{"formula": "CdZnSSe", "sg": "Pmm2", "xc": "LDA", "unit cell volume [Å³]": 92.69, "number of formula units Z": 1}
{"formula": "Sn₃Ga₂La₂", "sg": "C2/m", "xc": "r²SCAN", "unit cell volume (Z = 4) [Å³]": 770.8}
{"formula": "rocksalt ZnO", "sg": "Fm-3m", "xc": "PBE", "unit cell volume [Å³]": 81.65, "number of atoms in the cell": 8, "volume per atom [Å³]": 10.21}
{"formula": "USrMg₂O₆", "sg": "R-3", "xc": "MACE-MPA-0 (machine-learned potential)", "unit cell volume (hexagonal axes) [Å³]": 429.2, "number of formula units Z": 3}
{"formula": "MoWO₆", "sg": "P2₁/c", "xc": "PET-OMAD-S (machine-learned potential)", "unit cell volume [Å³]": 212.8, "number of formula units Z": 2}
{"formula": "Ga₄Rh₃Ru", "sg": "P4/mmm", "xc": "AM05", "unit cell volume [Å³]": 106.7, "number of atoms in the cell": 8, "volume per atom [Å³]": 13.34}
{"formula": "CuAu-ordered Ga₂AsSb", "sg": "P-4m2", "xc": "PET-OMAD-S (machine-learned potential)", "unit cell volume [Å³]": 102.1, "number of formula units Z": 1}
{"formula": "Ga4Se3S2", "sg": "C2/m", "xc": "PBEsol", "unit cell volume (Z = 2) [Å³]": 356.7, "volume per atom [Å³]": 19.82}
{"formula": "WTiSi2", "sg": "P4mm", "xc": "HSE06", "unit cell volume [Å³]": 56.94, "number of atoms in the cell": 4}
{"formula": "Sn₂GaAu₂", "sg": "Cmc2₁", "xc": "HSE12s", "unit cell volume [Å³]": 484.2, "number of atoms in the cell": 20}
{"formula": "Cu₄Pt", "sg": "R-3m", "xc": "PBEsol", "unit cell volume (hexagonal axes, 15 atoms) [Å³]": 184.1, "volume per atom [Å³]": 12.28}
{"formula": "GaAl₂Zn₃Au₃Ti₃", "sg": "P-1", "xc": "HSE06", "unit cell volume [Å³]": 377.6, "number of formula units Z": 2}
{"formula": "Mg₄Sc₂N", "sg": "P-3m1", "xc": "r²SCAN", "unit cell volume [Å³]": 139.0, "number of atoms in the cell": 7}
{"formula": "In₃P₂Sb", "sg": "I-4m2", "xc": "PBEsol", "unit cell volume (12 atoms) [Å³]": 339.0}
{"formula": "Zn₅Y", "sg": "P6/mmm", "xc": "PET-OMAD-S (machine-learned potential)", "unit cell volume [Å³]": 97.38, "number of formula units Z": 1, "volume per atom [Å³]": 16.23}
{"formula": "B2 MnPd", "sg": "Pm-3m", "xc": "WC", "remark": "not the ground state", "unit cell volume [Å³]": 29.16, "number of atoms in the cell": 2}
{"formula": "Ba2GeS4", "sg": "P21/m", "xc": "r²SCAN", "unit cell volume [Å³]": 392.8, "number of formula units Z": 2}
{"formula": "Mg2PdCuSnSb", "sg": "R3m", "xc": "r2SCAN+rVV10", "unit cell volume (hexagonal axes, Z = 3) [Å³]": 360.2}
{"formula": "CrRhPt4", "sg": "Cm", "xc": "PET-OMat-S (machine-learned potential)", "unit cell volume [Å³]": 177.9, "number of formula units Z": 2, "volume per atom [Å³]": 14.83}
{"formula": "PdKF₄", "sg": "P2₁/c", "xc": "r²SCAN", "unit cell volume (Z = 2) [Å³]": 179.3}
{"formula": "Ga₃InTe₄", "sg": "P3m1", "xc": "PBE+D3(BJ)", "unit cell volume [Å³]": 497.1, "number of formula units Z": 2}
{"formula": "Cs₅OBrCl₂", "sg": "Immm", "xc": "r2SCAN+rVV10", "unit cell volume (Z = 2) [Å³]": 726.8}
{"formula": "NiRhMnGe", "sg": "F-43m", "xc": "PET-OMat-S (machine-learned potential)", "unit cell volume (16 atoms) [Å³]": 211.0, "volume per atom [Å³]": 13.19}
{"formula": "LaBa₂PO₆", "sg": "Fm-3m", "xc": "WC", "unit cell volume [Å³]": 550.1, "number of atoms in the cell": 40}
{"formula": "Ba3V6O17(O2)", "sg": "P1", "xc": "r2SCAN0", "unit cell volume [Å³]": 846.7, "number of atoms in the cell": 56, "volume per atom [Å³]": 15.12}
{"formula": "PdMgLiF₆", "sg": "P4₂nm", "xc": "r²SCAN", "unit cell volume [Å³]": 200.5, "number of formula units Z": 2}
{"formula": "NiRhMo₂", "sg": "Pmmn", "xc": "PBEsol", "unit cell volume (Z = 2) [Å³]": 108.0}
{"formula": "Al₃Sr₂Ge", "sg": "Pmm2", "xc": "HSE06", "unit cell volume (6 atoms) [Å³]": 161.4, "volume per atom [Å³]": 26.90}
{"formula": "Sn₂ZnSr₂OS₆", "sg": "P-42₁m", "xc": "revPBE", "unit cell volume (24 atoms) [Å³]": 635.3}
{"formula": "C₅H₅Br₂N", "sg": "Pca2₁", "xc": "HSE06+D3(BJ)", "unit cell volume [Å³]": 679.1, "number of atoms in the cell": 52}
{"formula": "Zr2InC MAX phase", "sg": "P63/mmc", "xc": "SevenNet-l3i5 (machine-learned potential)", "unit cell volume (Z = 2) [Å³]": 149.3}
{"formula": "Bi₂AgS₃F", "sg": "P2₁/m", "xc": "r²SCAN", "unit cell volume (Z = 2) [Å³]": 305.6}